r²SCAN predicts that Tl3ThF7 [Cmcm] has a root-mean-square displacement of thallium atoms along a at 298 K of 0.177 Å, an rms displacement u_rms of Tl along [010] at T = 298 K of 0.167 Å, an rms displacement of Tl along c at 298 K of 0.136 Å, a root-mean-square displacement of thorium atoms along a at 298 K of 0.098 Å, an rms displacement u_rms of Th along [010] at T = 298 K of 0.094 Å and an rms displacement of Th along c at 298 K of 0.078 Å.
r²SCAN gives LaPd3S4 [Pm-3n] a 5d orbital population per La atom (occupied states) of 1.8, a 4f orbital population per La atom (occupied states) of 0.3, an occupied La 4f band centre relative to EF of -2.37 eV, a 4d orbital population per Pd atom (occupied states) of 9.0, an occupied Pd 4d band centre relative to EF of -3.09 eV and a 3p orbital population per S atom (occupied states) of 4.5.
r2SCAN+rVV10 predicts that Ba2Pd4PtBi3 [P-4m2] has a Ba 5d PDOS at EF (states/eV/Ba atom) of 0.42, a Pd 4d PDOS at EF (states/eV/Pd atom) of 0.38, a Pt 5d PDOS at EF (states/eV/Pt atom) of 0.73, a Bi 6s PDOS at EF (states/eV/Bi atom) of 0.037 and a Bi 6p PDOS at EF (states/eV/Bi atom) of 0.65.
HSE06 + SOC gives hole carriers in CsLiSO3·2H2O [Cm] a thermopower S with 1e+18 carriers/cm³ at 600 K of 788 μV K⁻¹, a thermopower S with 1e+19 carriers/cm³ at 600 K of 590 μV K⁻¹, a thermopower S with 1e+20 carriers/cm³ at 600 K of 391 μV K⁻¹ and a thermopower S with 1e+21 carriers/cm³ at 600 K of 191 μV K⁻¹.
LDA (VWN) predicts that Mg2HgCdSe4 [P3m1] has a theoretical Eg (direct) of 0.419 eV.
HSE06+D3 gives Rb2CdPb [Cmcm] a theoretical minimum direct band gap of 0.54 eV, a theoretical band gap with SOC of 0.37 eV, a density ρ of 5.14 g/cm3 and a decomposition energy ΔEd (compound minus competing phases) of -19 meV atom⁻¹.
r²SCAN predicts that LuCuSi [P63mc] (+3% biaxial strain in the (0001) plane, other dimensions held) has a frequency of the lowest Γ-point optical mode (negative values denote imaginary frequencies) of 92.26 1/cm.
r²SCAN predicts that sphalerite-type CdSe (+1% isotropic strain within the (110) plane) has a strain energy per atom of 1.160 meV atom⁻¹ and an average in-plane stress (tensile positive) of 0.779 GPa.
r2SCAN with HSE06 band edges gives an O self-interstitial in ordered In1.5Ga0.5O3 [R-3] a no-phonon line energy for electron trapping by the defect in charge state +1 of 1.92 eV, an E_rel (e⁻ capture at q = +1) of 1.12 eV, a mean phonon energy ħω for electron capture at q = +1 of 66 meV, a Huang–Rhys factor (lower bound) for electron capture in the +1 charge state of 16.8 and a luminescence band maximum for radiative capture of an electron by the defect with charge +1 of 0.81 eV.
PET-OMat-S (machine-learned potential) predicts that MgHf3N [Pm-3m] has a GH of 72.90 GPa, a Young's modulus (Voigt–Reuss–Hill average) of 186.1 GPa, an elastic modulus C11 of 236.7 GPa, an elastic modulus C12 of 90.01 GPa, an elastic modulus C44 of 72.62 GPa and a VRH Poisson's ratio of 0.277.
r²SCAN predicts that pyrochlore Lu2Ti2O7 [Fd-3m] (remark: has imaginary modes) has a largest ωLO among the polar modes of 729 1/cm.
r²SCAN predicts that alpha-Dy has a compression modulus of 42 GPa. As measured, it has a bulk modulus of 39 GPa (isothermal).